According to r²SCAN with the coupling to phonons, Sc5GeS5 [C2/m] has a Sommerfeld constant from r2SCAN with any spin-orbit coupling correction included of 6.45 mJ/(mol K²).
According to r²SCAN with the coupling to phonons, NbTi₃N₄ [P3m1, no. 156] has a Sommerfeld constant from r2SCAN with any spin-orbit coupling correction included of 13.11 mJ/(mol K²).
According to Eliashberg theory (on r²SCAN's linear response, with PBEsol's spin-orbit correction), D023 HfAl3 [I4/mmm] has a Sommerfeld constant from r2SCAN with any spin-orbit coupling correction included of 3.01 mJ/(mol K²), a Tc (anisotropic Eliashberg, r2SCAN, any SOC correction included) of 0.0 K, a r2SCAN electron-phonon coupling constant λ including any spin-orbit correction of 0.23, a Tc (iso. Eliashberg, r2SCAN, incl. any SOC correction) of 0.0 K, a λep⟨(ħω)²⟩ of 176 meV² and an α²F-weighted log-average phonon energy from r2SCAN, including any correction for SOC of 23.0 meV.
According to Eliashberg theory (on r²SCAN's linear response, with PBEsol's spin-orbit correction), Hf₃ScO [Pm3̄m, no. 221] has a Sommerfeld constant from r2SCAN with any spin-orbit coupling correction included of 19.62 mJ/(mol K²), a Tc (anisotropic Eliashberg, r2SCAN, any SOC correction included) of 4.3 K, an electron-phonon interaction constant λ of 0.67, a superconducting critical temperature Tc from the isotropic Eliashberg equations of 3.6 K, a r2SCAN pairing gap variation over the Fermi surface, with spin-orbit correction if any of 54 % and a defect-free London length λL of 69 nm.
At the r²SCAN with the coupling to phonons level, LiB₂C₂ [Pnnm, no. 58] (spin-orbit: if heavy) shows a Sommerfeld constant from r2SCAN with any spin-orbit coupling correction included of 5.19 mJ/(mol K²).
At the r²SCAN with the coupling to phonons level, Y₄Se₃S [I4/mmm, no. 139] (spin-orbit: if heavy) shows a Sommerfeld constant from r2SCAN with any spin-orbit coupling correction included of 18.58 mJ/(mol K²).
According to r²SCAN with the coupling to phonons, La3Pd4 [R-3] (spin-orbit: if heavy) has a Sommerfeld constant from r2SCAN with any spin-orbit coupling correction included of 15.05 mJ/(mol K²).
According to Eliashberg theory (on r²SCAN's linear response, with PBEsol's spin-orbit correction), Ti₂HfN [Cmmm, no. 65] has a Sommerfeld constant from r2SCAN with any spin-orbit coupling correction included of 4.58 mJ/(mol K²), a Tc (anisotropic Eliashberg, r2SCAN, any SOC correction included) of 0.0 K, an electron-phonon interaction constant λ of 0.24, a superconducting critical temperature Tc from the isotropic Eliashberg equations of 0.0 K, a λ × mean-squared phonon energy from r2SCAN (SOC correction included, if any) of 318 meV² and an α²F-weighted log-average phonon energy from r2SCAN, including any correction for SOC of 26.4 meV.
According to r²SCAN with the coupling to phonons, In₇Mg₂ [P3̄1m, no. 162] has a Sommerfeld constant from r2SCAN with any spin-orbit coupling correction included of 15.44 mJ/(mol K²).
According to Eliashberg theory (on r²SCAN's linear response, with PBEsol's spin-orbit correction), MoHfP [P4/nmm, no. 129] has a Sommerfeld constant from r2SCAN with any spin-orbit coupling correction included of 3.21 mJ/(mol K²), a Tc (anisotropic Eliashberg, r2SCAN, any SOC correction included) of 0.1 K, an electron-phonon interaction constant λ of 0.36, a superconducting critical temperature Tc from the isotropic Eliashberg equations of 0.1 K, a clean-limit London penetration depth (r2SCAN, with any spin-orbit correction) of 55 nm and a ξ_clean (r²SCAN, incl. spin-orbit coupling correction, if any) of 4558 nm.
According to r²SCAN with the coupling to phonons, Nb₄Ba₃O₁₂ [Im3̄m, no. 229] has a Sommerfeld constant from r2SCAN with any spin-orbit coupling correction included of 10.89 mJ/(mol K²).
According to r²SCAN with the coupling to phonons, ZrNb2C2 [Immm] has a Sommerfeld constant from r2SCAN with any spin-orbit coupling correction included of 4.36 mJ/(mol K²).
According to r²SCAN with the coupling to phonons, Nb₄TiO₅ [P4/mmm, no. 123] (spin-orbit: if heavy) has a Sommerfeld constant from r2SCAN with any spin-orbit coupling correction included of 12.29 mJ/(mol K²).
According to r²SCAN with the coupling to phonons, Be₆Cu₇ [R3̄m, no. 166] (spin-orbit: if heavy) has a Sommerfeld constant from r2SCAN with any spin-orbit coupling correction included of 14.62 mJ/(mol K²).
According to r²SCAN with the coupling to phonons, Al₃ZnSc₄ [R3̄m, no. 166] has a Sommerfeld constant from r2SCAN with any spin-orbit coupling correction included of 9.58 mJ/(mol K²).
At the Eliashberg theory (on r²SCAN's linear response, with PBEsol's spin-orbit correction) level, Ti5BSb3 [P63/mcm] shows a Sommerfeld constant from r2SCAN with any spin-orbit coupling correction included of 8.76 mJ/(mol K²), a Tc (anisotropic Eliashberg, r2SCAN, any SOC correction included) of 0.0 K, an electron-phonon interaction constant λ of 0.20, a superconducting critical temperature Tc from the isotropic Eliashberg equations of 0.0 K, a λ × mean-squared phonon energy from r2SCAN (SOC correction included, if any) of 178 meV² and an α²F-weighted log-average phonon energy from r2SCAN, including any correction for SOC of 23.9 meV.